triclinic niobium trisulfide, substitutional As impurity at the S site, Wyck. 2i, x/a = 0.04, y/b = 0.13, z/c = 0.84 by HSE06 => E(+1/0) - E_VBM 0.45 eV, donor ionization energy (+1/0) 0.64 eV, acceptor ionization energy (0/−1) 0.94 eV, E_CBM - E(0/−1) 0.15 eV
rhombohedral K₃B₆O₁₀Br (space group R3m), Br on the O site, 9b site (0.22, 0.78, 0.49) by r2SCAN with HSE06 band edges => E(+1/−1) - E_VBM 4.15 eV, E_CBM - E(+1/−1) 2.50 eV
monoclinic cadmium arsenate (space group P2₁/c), substitutional Cl impurity at the O site, site multiplicity 4, Wyckoff letter e, coordinates 0.12 0.56 0.11 by r2SCAN with HSE06 band edges => E(+1/−1) - E_VBM 3.03 eV, E_CBM - E(+1/−1) 0.48 eV
tetragonal ZrOTe (space group P4/nmm), interstitial H atom by r2SCAN+rVV10 with HSE06 band edges => E(+1/−1) - E_VBM 0.38 eV, E_CBM - E(+1/−1) 0.91 eV